crystal  symmetry  method  result
Hf3Ni2Si3  Cmcm  DFT (PBEsol)  cell volume V 475.3 Å³; number of atoms in the cell 32
cubic IrPtGe  F-43m  DFT (PBEsol)  cell volume V (12 atoms) 190.2 Å³
monoclinic Y4CoCuPd  P2/m  HSEsol+SOC  cell volume V 308.6 Å³; number of atoms in the cell 14
orthorhombic Mg5In  Amm2  r2SCAN meta-GGA  cell volume V 269.7 Å³; number of formula units Z 2